First-principles data

Compound  Symmetry  Theory  Remark  Direct optical absorption onset E$_{onset}$ at 1 μm⁻¹ [eV]  Theoretical offset of the absorption onset above the band gap [eV]  Direct optical absorption onset E$_{onset}$ at 10 μm⁻¹ [eV]  589 nm absorption coefficient due to k-conserving transitions [per μm]  η$_{max}$ of an ideal 0.5 μm thick solar cell (direct transitions only) [%]
HoI$_6$RbSn  P312  r2SCAN+rVV10 shifted to the HSE06 gap  4f levels left out  3.55  0.00  3.62  0.00  1.1
C$_{12}$H$_{30}$O$_{24}$Sm$_2$  P$\bar{1}$  r2SCAN+rVV10 shifted to the HSE06 gap  4f levels left out  5.11  0.60  5.28  0.00  0.0
CoLiMnO$_4$  Imma  r2SCAN+U shifted to the HSE06 gap  -  3.54  0.27  3.89  0.00  1.0
CsGdMo2O8  P2/c  r2SCAN shifted to the HSE06 gap  -  5.30  0.24  5.47  0.00  0.0
Al$_2$RaSe$_4$  I422  r2SCAN+rVV10 shifted to the HSE06 gap  -  4.14  0.06  4.92  0.00  0.0
C$_{31}$H$_{32}$BrN$_3$O$_3$  P1  r2SCAN+rVV10 shifted to the HSE06 gap  -  3.93  0.01  3.94  0.00  0.1
vanadium dioxide fluoride  Cc  r2SCAN shifted to the HSE06 gap  -  3.36  0.18  4.06  0.00  1.7
BiF$_6$LiMg  P$\bar{3}$1c  r2SCAN shifted to the HSE06 gap+SOC  -  5.54  0.02  5.63  0.00  0.0
As$_2$Cs$_3$F$_9$  P$\bar{3}$m1  r2SCAN shifted to the HSE06 gap  -  4.89  0.09  5.00  0.00  0.0
BaF$_6$ScTl  P312  r2SCAN shifted to the HSE06 gap  -  5.74  0.15  5.85  0.00  0.0
Au$_2$CdF$_{12}$  C2/c  r2SCAN shifted to the HSE06 gap  -  4.34  0.16  4.53  0.00  0.0
Cr$_3$GaMn$_2$O$_8$  R$\bar{3}$m  r2SCAN+U shifted to the HSE06 gap  -  4.17  0.30  4.70  0.00  0.0
orthorhombic CoMoO6Se  P21212, #18  r2SCAN+U+rVV10 shifted to the HSE06 gap  -  4.07  0.28  4.32  0.00  0.0
cesium tetraperoxotungstate(VI)  P2$_1$/c  r2SCAN shifted to the HSE06 gap  -  4.33  0.13  4.50  0.00  0.0
C4H16N2O10  P-1  r2SCAN+rVV10 shifted to the HSE06 gap  -  6.45  0.14  7.61  0.00  0.0
F$_6$NbTl  R$\bar{3}$  r2SCAN shifted to the HSE06 gap  -  5.32  0.00  5.42  0.00  0.0